DFT results

| crystal | space group | system | theory | result |
|---|---|---|---|---|
| Al3B4N7 | R3m | +1% uniaxial strain along [11-20], other dimensions held | r2SCAN | mean nearest-neighbour (NN) spacing 1.618 Å; shortest center-to-vertex distance in the B coordination polyhedron 1.520 Å; distance from B to its farthest first-shell neighbor 1.725 Å |
| HfRu3C | No. 221 | (110)-plane biaxial strain: +1.6%, cell clamped out of plane | r2SCAN | mean nearest-neighbour (NN) spacing 2.214 Å; shortest center-to-vertex distance in the Hf coordination polyhedron 2.870 Å; distance from Hf to its farthest first-shell neighbor 2.916 Å |
| BaAu3Ge | - | (100) thin film, ca. 12 Å thick, in the ordered crystal's own setting, outermost Au sites occupied by Cu | PBEsol | mean nearest-neighbour (NN) spacing 2.595 Å; geometric thickness (center to center of the outermost atoms) 9.759 Å; minimum distance d_min from a substitution site to any atom in the rest of the slab 2.334 Å |
| Ba2AlNbO6 | No. 225 | fixed Ba2AlBiO6 cell | HSE06 | mean nearest-neighbour (NN) spacing 2.191 Å; average Nb-site bond length (6 nearest neighbors) 2.024 Å |
| (110) RhAsP surface | No. 14 | 8.0-Å-thick slab | r2SCAN | mean nearest-neighbour (NN) spacing 2.293 Å; slab thickness between the outermost nuclei 7.822 Å; shortest nearest-neighbor distance 2.198 Å |
| In2Al2AsSb3 | No. 42 | fixed Ga2Al2AsSb3 cell | r2SCAN | mean nearest-neighbour (NN) spacing 2.522 Å; average In-site bond length (4 nearest neighbors) 2.684 Å |
| Y6O6TeS2 | P-31m | on the lattice of Sm6O6TeS2 | PBEsol | mean nearest-neighbour (NN) spacing 2.408 Å; average Y-site bond length (4 nearest neighbors) 2.301 Å |
| Sr2NiP | No. 38 | fixed Ca2NiP cell | r2SCAN | mean nearest-neighbour (NN) spacing 2.550 Å; average Sr-site bond length (13 nearest neighbors) 3.288 Å |
| Ba4Zr3Se10 | I4/mmm | on the lattice of Ba4Zr3S10 | r2SCAN | mean nearest-neighbour (NN) spacing 2.701 Å; Se-site bond distance averaged over the first neighbor shell 2.542 Å |
| beta-Ge3N4 | P63/m | +1.2% shear strain between [1-100] and [11-20] | HSE06 | mean nearest-neighbour (NN) spacing 1.830 Å; shortest center-to-vertex distance in the Ge coordination polyhedron 1.827 Å; distance from Ge to its farthest first-shell neighbor 1.842 Å |
| Y3Au2Ga | No. 123 | +1.5% strain along the [100] axis, no transverse cell relaxation | r2SCAN | mean nearest-neighbour (NN) spacing 3.105 Å; shortest center-to-vertex distance in the Ga coordination polyhedron 3.115 Å; distance from Ga to its farthest first-shell neighbor 3.115 Å |
| InGa2SbAs4 | No. 25 | fixed InGa2AlAs4 cell | r2SCAN | mean nearest-neighbour (NN) spacing 2.467 Å; average Sb-site bond length (4 nearest neighbors) 2.695 Å |